Formula  Symmetry  lab value  Method  Result
Na₂Cu₂PoO₆  C2/m  -  HSE06  theoretical minimum vertical gap between the valence and conduction bands 2.42 eV
KYPuCl6  P-31c  -  HSE06  theoretical minimum vertical gap between the valence and conduction bands 1.72 eV
C₇H₁₉CoN₁₂  P1̄  -  r2SCAN+rVV10  theoretical minimum vertical gap between the valence and conduction bands 2.12 eV
brannerite-type cadmium metavanadate  -  -  HSE06  theoretical minimum vertical gap between the valence and conduction bands 3.74 eV; theoretical E_g (with SOC) 3.68 eV
KCu₄(PO₄)₃  P1̄  -  r2SCAN+U  theoretical minimum vertical gap between the valence and conduction bands 2.14 eV
AlNbO4  Pnc2  -  HSE06  theoretical minimum vertical gap between the valence and conduction bands 4.88 eV; theoretical E_g (with SOC) 4.63 eV
C₁₃H₁₁Cl₂N₂Sb  P2₁/m  -  HSE06  theoretical minimum vertical gap between the valence and conduction bands 2.95 eV; theoretical E_g (with SOC) 2.90 eV; theoretical direct gap E_g,dir with spin-orbit coupling included 2.95 eV
zinc selenide (ZnSe)  R3m  ZnSe (F-43m): band gap = 2.6 eV (300 K), band gap = 2.8 eV (0 K)  HSE06  theoretical minimum vertical gap between the valence and conduction bands 2.44 eV; theoretical E_g (with SOC) 2.30 eV; theoretical direct gap E_g,dir with spin-orbit coupling included 2.30 eV